Computed values

We ran r²SCAN on As$_{2}$O$_{4}$Sn (space group P2$_{1}$/c, #14) and found that its rms displacement at 298 K (O, a) is 0.136 Å, its rms displacement at 298 K (O, b) is 0.140 Å and its rms displacement at 298 K (O, c) is 0.154 Å. We ran r²SCAN on a (110)-oriented GaMg$_{2}$N$_{4}$V surface (space group Pmn2$_{1}$, #31) (Ga termination above N) and found that its tensile surface stress averaged over directions is -0.4 N/m. We ran r²SCAN on Ag$_{3}$O$_{4}$P (space group Pnma, #62) and found that its mean electron effective mass is 0.42 m_e. When a Te-on-Cd antisite (TeCd) in CdTe is calculated with HSE06 (remark: further charges may be stable), the zero phonon line (electron capture at charge +1) is 1.08 eV, the relaxation energy (electron capture at charge +1) is 0.42 eV, the mean phonon energy (electron capture at charge +1) is 14 meV, the classical barrier to nonradiative capture (electron capture at charge +1) is 0.26 eV, the emission peak if radiative (electron capture at charge +1) is 0.66 eV and the emission width at 300 K (electron capture at charge +1) is 0.35 eV. When CoNi2Ga (space group P4/mmm) (on the lattice of PtNi2Ga) is calculated with LAK, the density of states within about 0.2 eV of the Fermi level is 0.588 states/eV per atom, the mean Fermi velocity is 3.422 10⁵ m/s, the spin polarisation near the Fermi level is -36.41 % and the largest spin moment on one atom is 1.984 μB. When Mo incorporated on the vanadium sublattice (Mo$_{V}$) in A15 NiV$_{3}$ (sublattice concentration 1/24) is calculated with r²SCAN, the density of states within about 0.4 eV of the Fermi level is 1.279 states/eV per atom. We ran r2SCAN+U on Ba$_{3}$CrO$_{9}$Ta$_{2}$ (space group C2/m, #12) and found that its sizes of spin moments (with spin-orbit coupling, Cr) is 3.08 μB. When Pb incorporated on the Bi sublattice (PbBi) in Bi$_{12}$O$_{20}$Si (space group I23, #197) is calculated with r2SCAN with HSE06 band edges (remark: further charges may be stable), the zero phonon line (electron capture at charge 0) is 2.79 eV, the relaxation energy (electron capture at charge 0) is 0.79 eV, the mean phonon energy (electron capture at charge 0) is 48 meV, the classical barrier to nonradiative capture (electron capture at charge 0) is 1.26 eV, the emission peak if radiative (electron capture at charge 0) is 1.99 eV and the emission width at 300 K (electron capture at charge 0) is 0.54 eV. We ran a dielectric-dependent hybrid with spin–orbit coupling on β-Al$_{x}$In$_{1-x}$GaO$_{3}$ (x = 0.75)/β-Al$_{1.25}$In$_{0.5}$Ga$_{0.25}$O$_{3}$ on β-Ga$_{2}$O$_{3}$($\bar{2}$01) and found that its electron barrier from the first layer into the second is 0.127 eV, its calculated first layer's gap is 5.527 eV and its calculated second layer's gap is 5.586 eV. When Ga3Te2S (space group Cm) is calculated with optB86b-vdW, the exfoliation energy is 17.9 meV/Å². We ran PBEsol on AgLa$_{2}$Sr (space group P4mm, #99) and found that its lowest optical phonon at the zone centre (negative if imaginary) is 53.49 cm⁻¹. When La$_{2}$SnTe (space group C2/c, #15) is calculated with r2SCAN+rVV10, the bulk modulus is 52 GPa. We ran LDA+U on BiNaO$_{6}$Ti$_{2}$ (space group P4mm, #99) (remark: doubtful: it relaxed to a cell whose proportions differ from the given one's by over 8%) and found that its static dielectric constant is 79.0. Experiment gives Bi0.5Na0.5TiO3 (alloy, perovskite, rhombohedral, R3c) a static permittivity of 705 (ceramic, 298 K, at 100 kHz, 95% dense, LCR meter). When Al$_{5}$Cu$_{7}$Zr (space group Imm2, #44) is calculated with r²SCAN, the electrons per atom (filled shells, Zr 4d) is 3.3, the band centre from the Fermi level (filled shells, Zr 4d) is -2.12 eV, the electrons per atom (filled shells, Cu 3d) is 9.7, the band centre from the Fermi level (filled shells, Cu 3d) is -3.57 eV, the electrons per atom (filled shells, Al 3p) is 2.5 and the band centre from the Fermi level (filled shells, Al 3p) is -3.88 eV. When orthorhombic AuK2As (space group Cmcm) is calculated with r²SCAN, the lowest optical phonon at the zone centre (negative if imaginary) is 43.09 cm⁻¹, the mean lattice thermal conductivity at 300 K is 1.012 W/(m K) and the mean lattice thermal conductivity at 300 K with a single isotope of each element is 1.014 W/(m K). When C$_{8}$H$_{10}$Cl$_{6}$Mo$_{2}$O$_{5}$S (space group P$\bar{1}$, #2) is calculated with r2SCAN+rVV10, the nearest neighbours (H–C) is 1.08 Å, the nearest neighbours (C–C) is 1.38 Å, the nearest neighbours (O–S) is 1.45 Å, the nearest neighbours (C–O) is 1.47 Å, the nearest neighbours (Mo–O) is 1.65 Å and the nearest neighbours (Mo–Cl) is 2.33 Å.